Computed values

With r2SCAN+rVV10, we obtain for 1L-WSe2 in contact with Sb(01-12) a unrelaxed work of separation of 0.342 J/m², a spacing of 3.48 Å, a work function of the contact of 4.18 eV and a change of vacuum level on adding the sheet of 0.0362 eV.
With r2SCAN+U, we obtain for Tutton salt Cs2Cr(SO4)2·6H2O a field gradient Vzz (Cs) of 2.48 ×10²¹ V/m², a field gradient's asymmetry (Cs) of 0.48, a quadrupole coupling size (Cs) of 0.205 MHz, a highest NQR line (Cs) of 0.043 MHz, a field gradient Vzz (Cr) of -5.79 ×10²¹ V/m² and a field gradient's asymmetry (Cr) of 0.25.
Calculations on mobile holes (h⁺) in rhombohedral ordered Cd0.8Zn0.2S in R3m with HSE06 + SOC yield a Seebeck coefficient at 900 K (doping 1e+18 per cm³) of 723 μV/K, a Seebeck coefficient at 900 K (doping 1e+19 per cm³) of 525 μV/K, a Seebeck coefficient at 900 K (doping 1e+20 per cm³) of 331 μV/K and a Seebeck coefficient at 900 K (doping 1e+21 per cm³) of 159 μV/K.
With r2SCAN with HSE06 band edges, we obtain for Zr at the Y position in triclinic Y2BaSi2O7F2 in P-1 (Wyckoff position 2i (0.17, 0.2, 0.62), at the chemical potential limit that most favours the defect) a formation energy with Fermi level at valence band top (charge +1) of -3.52 eV, a formation energy with Fermi level at valence band top (charge 0) of 1.60 eV and a formation energy with Fermi level at valence band top (charge -1) of 7.75 eV.
With r2SCAN+rVV10, we obtain for orthorhombic GaPbKTe3 in Cmcm a field gradient Vzz (K) of 0.34 ×10²¹ V/m², a field gradient's asymmetry (K) of 0.65, a quadrupole coupling size (K) of 0.498 MHz, a highest NQR line (K) of 0.266 MHz, a field gradient Vzz (Pb) of 9.38 ×10²¹ V/m² and a field gradient's asymmetry (Pb) of 0.05.
With r²SCAN, we obtain for monoclinic W2Sr3O9 in C2/c a bulk modulus of 106 GPa.
With PBEsol, we obtain for orthorhombic Al4OsLa in Pmma (ε_biax = +2.4% in the (010) plane, all other strains zero) a density of states within about 0.4 eV of the Fermi level of 0.428 states/eV per atom and a mean in-plane stress, positive in tension of 4.475 GPa.
With HSE06+BSE, we obtain for tetragonal ZrSiO4 in I41/amd (under biaxial strain of +2% in the (110) plane) a binding energy of the lowest direct exciton of 0.888 eV, an energy of the lowest bright exciton of 5.790 eV and a refractive index at 589 nm with excitons of 2.044. Experimentally, unstrained ZrSiO4 (zircon, I41/amd) has a refractive index of 1.96.
With r2SCAN+rVV10, we obtain for rhombohedral OsBaCl6 in R-3m a volume of 25.2 Å³/atom.
With HSE06, we obtain for the O vacancy in orthorhombic ZnSrO2 in Pnma (4c lattice site at (0.05, 0.25, 0.74) in reduced coordinates) (remark: further charges may be stable) a transition level above valence band (+2/+1) of 2.28 eV, a transition level below conduction band (+2/+1) of 1.55 eV, a transition level above valence band (+1/0) of 2.51 eV and a transition level below conduction band (+1/0) of 1.32 eV.
Calculations on tetragonal Au2IrAg3 in P4/mmm with PET-OMAD-S (machine-learned potential) yield an elastic constant C44 of 46.11 GPa, a Poisson's ratio (Hill average) of 0.370, a longitudinal speed of sound in a polycrystal of 3.753 km/s, a transverse speed of sound in a polycrystal of 1.704 km/s and an elastic Debye temperature of 225.9 K.
With r²SCAN, we obtain for hexagonal AgF3 in P6122 a cohesive energy of 2.53 eV/atom and a density of 4.86 g/cm³.
With HSE06, we obtain for Nb at the Ti position in cubic Ir6Ti2B in Fm-3m (substitution level 1/8) a substitution energy of 0.93 eV.
Calculations on WPd3 in P63/mmc with MACE-MPA-0 (machine-learned potential) yield an elastic constant C44 of 67.44 GPa, a Poisson's ratio (Hill average) of 0.330, a longitudinal speed of sound in a polycrystal of 4.837 km/s, a transverse speed of sound in a polycrystal of 2.435 km/s and an elastic Debye temperature of 327.7 K.
Calculations on hexagonal PbAt2 in P63mc (+2.4% [11-20] uniaxial strain) with LDA yield an energy relative to the unstrained cell of 1.595 meV/atom and a uniaxial stress, positive in tension of 0.506 GPa.
Calculations on monoclinic HgCu2SiTe2S2 in C2 with HSE06 + SOC yield a undoped carriers of each sign (600 K) of 1.2e+15 per cm³ and a undoped carriers of each sign (900 K) of 6.9e+16 per cm³.